{"compound": "orthorhombic copper gallium sulfide (CuGaS2)", "space_group": "Pmn2_1", "experiment": "CuGaS2 (gallite, I-42d): density = 4.35 g/cm³ (calculated from X-ray cell)", "method": "r2SCAN", "E_hull [meV/atom]": 82, "atomization energy per atom [eV per atom]": 3.79, "D(EF) [per eV per atom]": 0.005, "unrenormalised electronic heat capacity coefficient [mJ/(mol K²)]": 0.052, "ρ [g/cc]": 4.36}
{"compound": "monoclinic BiCuTeO6", "space_group": "Pc", "method": "r2SCAN", "E_hull [meV/atom]": 99, "atomization energy per atom [eV per atom]": 3.76, "D(EF) [per eV per atom]": 0.09, "unrenormalised electronic heat capacity coefficient [mJ/(mol K²)]": 1.89, "ρ [g/cc]": 7.35, "heat of formation with spin-orbit effects included [eV per atom]": -0.867}
{"compound": "cubic BaSn2", "space_group": "Fd-3m", "method": "r2SCAN", "E_hull [meV/atom]": 132, "atomization energy per atom [eV per atom]": 3.42, "D(EF) [per eV per atom]": 0.53, "unrenormalised electronic heat capacity coefficient [mJ/(mol K²)]": 3.75, "ρ [g/cc]": 6.47, "heat of formation with spin-orbit effects included [eV per atom]": -0.564}
{"compound": "trigonal ordered Ga0.5Al0.5N", "space_group": "P3m1", "method": "PET-OMAD-S (machine-learned potential)", "S at 298.15 K [J/(mol K)]": 27.66}